Computed values

Crystal & Space group & System & Method & Result \\
\hline
Be$_2$IrOs$_2$Zr & Cmmm & - & r²SCAN & density 13.58 g/cm³; energy above competing phases 264 meV/atom; cohesive energy 6.40 eV/atom; states at Fermi level 0.67 per eV per atom \\
Fr4Sn2S5 & P-1 & - & r²SCAN & energy of formation -1.1 eV per atom \\
Ba$_2$IrNiO$_6$ & C2/m & - & r2SCAN+U & volume 14 Å³ per atom \\
sodium hexachlorozirconate(IV) & P321 & - & HSE & calculated band gap 5.0 eV \\
Cr$_7$Fe$_3$O$_{16}$ & P1 & - & HSE & largest atomic moment 3.93 μB; magnetisation 0.64 T \\
Br$_6$HfNa$_2$ & R$\bar{3}$ & Se$_{Br}$ center & the study of a defect (r2SCAN+rVV10, against HSE06's band edges) & defect's formation energy in mid-gap, under the growth that favours it 1.48 eV; peak energy of the emission 1.49 eV; defect's classical barrier to capture 0.60 eV \\
AlAs$_8$In$_7$ & Pmm2 & - & PET-OMAD-S (machine-learned potential) & energy of formation -0.2 eV per atom \\
La$_3$P$_2$Pd$_3$Zn & P6$_3$/mmc & - & r²SCAN & volume 22 Å³ per atom \\
Al$_4$CrH$_5$O$_{10}$ & P2$_1$/m & - & r2SCAN+rVV10, at 0 K, by one route & spontaneous polarisation 0.0 μC/cm² \\
As$_4$BrKO$_6$ & P6/mmm & - & HSE06@PBE & calculated band gap 4.2 eV \\
RhSe$_2$Tl & R$\bar{3}$m & - & r2SCAN+rVV10 & volume 22 Å³ per atom \\
B$_2$TiW & Pmc2$_1$ & - & r²SCAN & energy of formation -0.8 eV per atom \\